## lead scandium oxide Pb2Sc2O5 (space group P4/mmm)
r²SCAN+rVV10 results
conventional cell volume: 131.0 Å³
number of formula units Z: 1